## Ag3SbF8 (space group C222)
r2SCAN+rVV10 results
remark: has imaginary modes
lowest phonon frequency ω_min (imaginary shown as negative): -49 cm⁻¹
frequency of the highest phonon mode: 683 cm⁻¹
maximum ωLO(Γ): 683 cm⁻¹

## trigonal GST-427
r2SCAN+rVV10 results
remark: has imaginary modes
lowest phonon frequency ω_min (imaginary shown as negative): -80 cm⁻¹

## BiCu₂AlSe₄ (space group No. 121)
r2SCAN+rVV10 results
remark: has imaginary modes
lowest phonon frequency ω_min (imaginary shown as negative): -42 cm⁻¹
frequency of the highest phonon mode: 391 cm⁻¹
maximum ωLO(Γ): 368 cm⁻¹

## Tl2CaO4 (space group Cmcm)
r2SCAN results
remark: has imaginary modes
lowest phonon frequency ω_min (imaginary shown as negative): -47 cm⁻¹
frequency of the highest phonon mode: 569 cm⁻¹
maximum ωLO(Γ): 569 cm⁻¹

## La2FeO5 (space group Pnma)
r2SCAN+U results
remark: has imaginary modes
lowest phonon frequency ω_min (imaginary shown as negative): -70 cm⁻¹

## Sc3TiO6 (space group P-1)
r2SCAN+U results
remark: has imaginary modes
lowest phonon frequency ω_min (imaginary shown as negative): -74 cm⁻¹
frequency of the highest phonon mode: 717 cm⁻¹
maximum ωLO(Γ): 717 cm⁻¹

## K4Cu3Br10 (space group I4/mmm)
r2SCAN+rVV10 results
remark: has imaginary modes
lowest phonon frequency ω_min (imaginary shown as negative): -72 cm⁻¹

## LaAg2F8 (space group I422)
r2SCAN results
remark: has imaginary modes
lowest phonon frequency ω_min (imaginary shown as negative): -186 cm⁻¹